Simulation summary

crystal; space group; functional; remark; Pugh's ratio B/G; longitudinal wave speed cL [km s⁻¹]; transverse wave speed cT [km s⁻¹]; Debye velocity [km s⁻¹]; Debye temperature [K]; minimum lattice thermal conductivity [W m⁻¹ K⁻¹]
rhombohedral InRhF6; R-3; r2SCAN meta-GGA; -; 1.43; 3.84; 2.31; 2.56; 323; 0.85
CuSb2; Pnnm; r2SCAN meta-GGA; metallic, and in good metals electrons carry most of the heat; 3.08; 3.81; 1.81; 2.04; 213; 0.51
tetragonal Nb5W4; I4/mmm; r2SCAN meta-GGA; metallic, and in good metals electrons carry most of the heat; 3.32; 4.96; 2.30; 2.59; 300; 0.81
orthorhombic LaY5Ag6; Cmmm; r2SCAN meta-GGA; metallic, and in good metals electrons carry most of the heat; 2.50; 3.89; 1.99; 2.22; 228; 0.52
rhombohedral CsCeS2; R-3m; r²SCAN+rVV10; -; 1.79; 4.05; 2.29; 2.55; 240; 0.48
cubic La3Bi5O12; I-43m; r2SCAN meta-GGA; -; 1.57; 3.70; 2.17; 2.40; 271; 0.64
monoclinic Sr2ScZrO6; P21/c; r2SCAN meta-GGA; -; 2.07; 6.84; 3.71; 4.14; 514; 1.4
tetragonal ZrNiIrGa; I-4m2; r2SCAN meta-GGA; metallic, and in good metals electrons carry most of the heat; 4.50; 4.67; 1.93; 2.19; 264; 0.78